DFT results

PoTe [Fm-3m] was studied in r2SCAN+rVV10, from the optical spectrum, where its conduction-electron plasma energy equals 11.03 eV.
Within r2SCAN, from the optical spectrum, calcium thorium phosphide (Ca2Th4P5) [I4/mmm] is found to have a conduction-electron plasma energy of 3.65 eV.
CsCl-type IrAl (wavelength: 633, thickness: 10) was studied in r2SCAN, from the optical spectrum, where its conduction-electron plasma energy equals 4.36 eV.
Within r2SCAN, from the optical spectrum, Ti8Al4CN3 [P-3m1] is found to have a conduction-electron plasma energy of 3.21 eV.
Within r2SCAN+rVV10, from the optical spectrum, Sc4GaTe3 [P2/c] is found to have a conduction-electron plasma energy of 2.87 eV.
Within r2SCAN+rVV10, from the optical spectrum, In4As3Te [I-42m] is found to have a conduction-electron plasma energy of 3.58 eV.
LiY3O3N [Pm-3m] was studied in r2SCAN, from the optical spectrum, where its conduction-electron plasma energy equals 4.44 eV.